## SnPtSe4 (P2/m)
optB88-vdW results
volume of the conventional unit cell (6 atoms): 147.9 Å³

## K2CuAlF6 (Fm-3m)
r2SCAN+rVV10 results
volume of the conventional unit cell (40 atoms): 514.0 Å³

## La4VP2Se (P2/m, monoclinic)
PBEsol results
remark: not the ground state
volume of the conventional unit cell (8 atoms): 219.0 Å³
volume per atom: 27.38 Å³

## Tl2CuBeCl6 (P2_1/m, monoclinic)
r2SCAN+rVV10 results
volume of the conventional unit cell (20 atoms): 499.0 Å³

## SrGe (Pnma)
r²SCAN results
volume of the conventional unit cell (8 atoms): 229.1 Å³
volume per atom: 28.64 Å³

## Th3GeC (Pm-3m, cubic)
r²SCAN results
volume of the conventional unit cell (5 atoms): 125.1 Å³
volume per atom: 25.01 Å³

## ordered Zr0.25Ti0.75TaGe (Amm2, orthorhombic)
SOGGA11 results
volume of the conventional unit cell (24 atoms): 437.0 Å³

## ordered NaIn0.5Ga0.5Te2 (Pmm2, orthorhombic)
PBEsol results
volume of the conventional unit cell: 284.7 Å³
number of atoms in the cell: 8
volume per atom: 35.59 Å³

## PdSb (Fm-3m)
LAK results
volume of the conventional unit cell (Z = 4): 181.5 Å³

## La2Se2S (R-3m, rhombohedral)
PET-OMat-S+D3(BJ) (machine-learned potential) results
volume of the conventional unit cell (hexagonal axes): 459.1 Å³
number of formula units Z: 3
volume per atom: 30.61 Å³

## Fe3P (I-4, tetragonal)
r²SCAN results
volume of the conventional unit cell (Z = 8): 363.5 Å³

## SrMgAuGa2 (Imm2)
r²SCAN results
volume of the conventional unit cell: 220.9 Å³
number of atoms in the cell: 10

## CsCrFeP2 (I-4m2, tetragonal)
PBEsol results
volume of the conventional unit cell (Z = 2): 205.6 Å³
volume per atom: 20.56 Å³

## PrPdI (P-3m1, trigonal)
r2SCAN+rVV10 results
volume of the conventional unit cell: 190.0 Å³
number of atoms in the cell: 6

## tetragonal spinel CuRh2O4
r2SCANh results
volume of the conventional unit cell: 299.9 Å³
number of formula units Z: 4

## Sn2GeSi (P-4m2, tetragonal)
PBE+D3 results
volume of the conventional unit cell: 114.9 Å³
number of formula units Z: 1

## Pd3Pt3SiSb2 (P-62m, hexagonal)
r²SCAN results
volume of the conventional unit cell (Z = 1): 150.8 Å³

## CaPd2Ge2 (I4/mmm, tetragonal)
PBE results
volume of the conventional unit cell: 192.7 Å³
number of atoms in the cell: 10
volume per atom: 19.27 Å³

## Os2AlSi (P4/mmm, tetragonal)
r²SCAN results
volume of the conventional unit cell: 51.96 Å³
number of atoms in the cell: 4
volume per atom: 12.99 Å³

## Y2O2Te (I4/mmm, tetragonal)
r²SCAN results
volume of the conventional unit cell: 191.9 Å³
number of formula units Z: 2
volume per atom: 19.19 Å³

## alpha-Bi2Te3
LAK results
volume of the conventional unit cell (hexagonal axes, 15 atoms): 588.3 Å³

## Mg4In5Ga (P-1, triclinic)
r²SCAN results
volume of the conventional unit cell: 225.5 Å³
number of formula units Z: 1

## NiAl2GeO6 (R3, rhombohedral)
r2SCAN+U results
volume of the conventional unit cell (hexagonal axes, Z = 3): 269.7 Å³

## YAlS3 (C2/c, monoclinic)
r2SCAN+rVV10 results
volume of the conventional unit cell: 895.2 Å³
number of atoms in the cell: 40